DFT results

Compound  Space group  System  Functional  Remark  Result
Tc3P  I-42m  -  r²SCAN  -  volume 13.6 Å3/atom
LaPd₃Se₄  Pm3̄n, cubic  -  r²SCAN  -  Re ε_r at 633 nm wavelength 6.8; imaginary part of the dielectric function at 633 nm 13
C₂₂H₃₆N₆NiO₂S₄  P1̄, triclinic  -  r²SCAN+rVV10 shifted to the HSE06 gap  -  calculated absorption onset relative to the band gap 0.05 eV; threshold energy for direct absorption of 10 per micrometer 2.27 eV; direct optical absorption coefficient α at λ = 589 nm 0.00 per μm
Nb₁₂AlSn₃  Pmmm, orthorhombic  -  r²SCAN  -  optical absorption per unit volume of a small spherical particle in water between 400 and 700 nm 11 μm²/μm³; optical absorption per unit volume of a small spherical particle in water between 700 and 1350 nm 4.4 μm²/μm³
Y₆RuCl₁₀  P1̄, triclinic  -  r²SCAN+rVV10  -  density of states effective mass for electrons 7.0 mₑ; N_C (300 K) 4.7e+20 cm⁻³; energy offset of the next same-spin conduction band 0.01 eV; hole effective mass 11 mₑ; density of states effective mass of holes 6.3 mₑ; valence band effective density of states N_v at 300 K 4e+20 cm⁻³
BaSrMnSe₃  Pnma, orthorhombic  -  r²SCAN+rVV10 and HSE06  -  low-frequency dielectric constant 11.1
Y₂NiZn₇  P4̄m2, tetragonal  -  r²SCAN  metallic, and in good metals electrons carry most of the heat  bulk-to-shear modulus ratio 4.85; P-wave velocity V_P 4.14 km s⁻¹; shear sound velocity 1.66 km s⁻¹; average sound velocity 1.88 km s⁻¹; characteristic Debye temperature Θ 217 K; lower limit of lattice thermal conductivity 0.62 W m⁻¹ K⁻¹
AgCuScF6  C2/c  -  r²SCAN+U  -  ⟨V_Bader⟩(Ag) 20.5 Å³; ⟨V_Bader⟩(Cu) 9.2 Å³; ⟨V_Bader⟩(Sc) 8.3 Å³; ⟨V_Bader⟩(F) 15.1 Å³
AgPtPS₂  Cmc2₁, orthorhombic  -  HSE  -  calculated energy gap 0.91 eV
CaSc₂Au₂  P4/mbm, tetragonal  -  r²SCAN  -  magnitude of the Sc quadrupole coupling constant 13.2 MHz; Sc NQR frequency ν_NQR (highest line) 2.83 MHz
Tl4Nb2S11  P-1  -  B3LYP  -  formation energy per atom -0.70 eV atom⁻¹
As₂O₅(100) (P2₁2₁2₁) on top of NaTmS₂(101̄4) (R3̄m)  -  -  r²SCAN+rVV10 with HSE06 band edges  4f levels left out  VBM of As₂O₅ relative to NaTmS₂ -2.92 eV; CBM of As₂O₅ relative to NaTmS₂ -2.30 eV
GdIn3O6  Pca21  -  r²SCAN  the magnetic order is undecided  magnetic moment per atom 0.00 Bohr magnetons per atom
Ba₂SnOF₆  Cc, monoclinic  temperature: 300 K  r²SCAN  -  lattice thermal conductivity κ_L of an individual 100 nm crystallite along the a axis 1.1 W m⁻¹ K⁻¹; grain-interior phonon thermal conductivity parallel to b at 100 nm grain size 0.95 W m⁻¹ K⁻¹; κ_L ∥ c (within one 100 nm grain) 1.5 W m⁻¹ K⁻¹
indium vanadate  Pnc2, orthorhombic  -  r²SCAN  -  hole effective mass along the a axis 2.2 mₑ; effective hole mass along the crystallographic c axis 5.4 mₑ; m_h* along b 8.1 mₑ
KUS3  I4/mcm  -  r²SCAN with independent particles and HSE06's gap, at long wavelengths  -  static birefringence Δn (IPA) 0.057; static refractive index in the independent-particle approximation 2.75
cobalt antimony sulfide  Pbca, orthorhombic  -  r²SCAN  -  magnitude of the Sb quadrupole coupling constant 487 MHz; Sb NQR frequency ν_NQR (highest line) 145 MHz; electric field gradient (EFG) V_zz at sulfur nuclei 5.30 ×10²¹ V/m²; η of the EFG at S 0.41; magnitude of the S quadrupole coupling constant 8.90 MHz; S NQR frequency ν_NQR (highest line) 4.57 MHz
Ca₂BrClF₂  P4mm, tetragonal  -  r²SCAN+rVV10  -  vib. free energy (50 K) 38 meV per atom; vib. free energy (100 K) 35 meV per atom; vib. free energy (200 K) 20 meV per atom; vib. free energy (298 K) -5 meV per atom; vib. free energy (600 K) -125 meV per atom; vib. free energy (1000 K) -342 meV per atom
BaCu2O2  I41/amd  (001) surface, ending in half a plane of Ba over O, from the bulk band edges  r²SCAN  -  surface ionisation energy 3.17 eV
CsYCdF₆  Imma, orthorhombic  -  r²SCAN+SOC  -  VB spin splitting 0.00 meV; linear spin-splitting coefficient for holes 0.00 eV Å; conduction-electron spin splitting 0.00 meV; CB spin-splitting coefficient α 0.00 eV Å
Ba₂ZnO₃  C2/c, monoclinic  n-type carriers  r²SCAN+SOC  -  maximum power factor divided by relaxation time at 300 K with a Seebeck coefficient magnitude of at least 100 μV/K 2.5 ×10¹⁰ W/(m K² s); maximum power factor divided by relaxation time at 600 K with a Seebeck coefficient magnitude of at least 100 μV/K 15 ×10¹⁰ W/(m K² s)
LiGa₆As₉  F4̄3m, cubic  (110) face  r²SCAN  -  work function φ 4.77 eV
K5VI8  Cmmm  -  r²SCAN+U+rVV10  -  number of electrons in occupied 3p states per K atom 6.0; potassium 3p band centre (filled states only, valence band top at zero) -12.45 eV; number of electrons in occupied 3d states per V atom 3.5; vanadium 3d band centre (filled states only, valence band top at zero) -1.35 eV; number of electrons in occupied 5p states per I atom 5.6; iodine 5p band centre (filled states only, valence band top at zero) -0.92 eV
Na₂Co(PO₄)F  P6₃/m, hexagonal  -  HSE  -  calculated energy gap 4.94 eV
half-Heusler VRuSb  -  vanadium-site vacancy  r²SCAN with HSE06 band edges  -  zero-phonon line for hole capture in charge state -3 0.60 eV; Franck-Condon shift d_FC for capture of a hole by a center of charge -3 0.14 eV; avg. phonon energy (h⁺ capture at q = -3) 18 meV; lower-bound Huang-Rhys factor for capture of a hole by the defect with charge -3 7.8; crossing-point barrier for nonradiative multiphonon hole capture by the center in charge state -3 0.38 eV; PL band maximum ħω_max for radiative capture of a VBM hole in charge state -3 0.46 eV
LaZn3Ga  I4mm  -  GGA-PBEsol  -  c33 119.0 GPa; c44 56.65 GPa; Drude ħω_p (rms average over x, y and z) 5.236 eV; ω_p (basal plane) 5.127 eV; c-axis Drude plasma frequency 5.447 eV; direction-averaged resistivity scaling figure of merit (ρ_0λ) 13.39 10⁻¹⁶ Ω m²
C16H15BrN2O2  Cc  -  r²SCAN+rVV10  -  density of states effective mass for electrons 3.2 mₑ; N_C (300 K) 1.5e+20 cm⁻³; energy of the next conduction band above the lowest one 0.21 eV; hole effective mass 2.5 mₑ; density of states effective mass of holes 3.6 mₑ; valence band effective density of states N_v at 300 K 1.7e+20 cm⁻³
LaHg₂  P6/mmm, hexagonal  -  r²SCAN  -  magnetic moment per atom 0.07 Bohr magnetons per atom
La4MgPt  F-43m  -  r²SCAN  metallic, and in good metals electrons carry most of the heat  bulk-to-shear modulus ratio 2.43; P-wave velocity V_P 3.20 km s⁻¹; shear sound velocity 1.65 km s⁻¹; average sound velocity 1.85 km s⁻¹; characteristic Debye temperature Θ 173 K; lower limit of lattice thermal conductivity 0.36 W m⁻¹ K⁻¹
Na3MgMn2O6  P1  -  r²SCAN+U shifted to the HSE06 gap  -  calculated absorption onset relative to the band gap 0.14 eV; threshold energy for direct absorption of 10 per micrometer 4.30 eV; direct optical absorption coefficient α at λ = 589 nm 0.00 per μm; maximum theoretical PV efficiency for a 0.5-micrometer-thick absorber (direct absorption only) 6.2 %
2Ha-tantalum diselenide  -  ε_[11̄00] = +1.6%, uniaxial  LDA (VWN)  -  electronic DOS in a window of about ±0.2 eV centered on the Fermi energy 0.842 states/eV per atom
potassium metaarsenate  P1̄, triclinic  -  r²SCAN  -  m*_h (∥ [110]) 7.1 mₑ; effective mass of holes in a direction inclined at 4° to [11̄0] 43 mₑ